First-principles data

Formula  Symmetry  Method  Result
Ta2V2Si4As3P  I4mm  r2SCAN+SOC  volume of the unit cell 358.4 Å³; number of atoms in the cell 24; volume per atom 14.93 Å³
Ta2Mo3N5  P-6m2  r²SCAN  volume of the unit cell (Z = 1) 103.8 Å³
K2ZnGeO4  I-4  r2SCAN+D3(BJ)  volume of the unit cell 237.9 Å³; number of formula units Z 2
CdIrTe2Cl  Pca2_1  r2SCAN+rVV10  volume of the unit cell (Z = 4) 475.0 Å³; volume per atom 23.75 Å³
CoS  F-43m  PET-OMat-S (machine-learned potential)  volume of the unit cell 122.4 Å³; number of formula units Z 4
CoCl2·H2O  Pna2_1  r2SCAN+U+rVV10  volume of the unit cell 342.0 Å³; number of formula units Z 4
CdScPdNi  F-43m  r²SCAN  volume of the unit cell 259.8 Å³; number of formula units Z 4
BeGaSiN3  Cc  r²SCAN  volume of the unit cell (24 atoms) 222.5 Å³
Zr8C4N  R-3m  r²SCAN  volume of the unit cell (hexagonal axes, 39 atoms) 617.3 Å³
Ba3SnS4  Pmm2  r²SCAN  volume of the unit cell (8 atoms) 250.9 Å³; volume per atom 31.36 Å³
Ca4GeTe3S2  P1  PET-OMAD-S (machine-learned potential)  volume of the unit cell (Z = 1) 272.8 Å³
Rh6CuAl5  Cmmm  r²SCAN  volume of the unit cell 314.2 Å³; number of formula units Z 2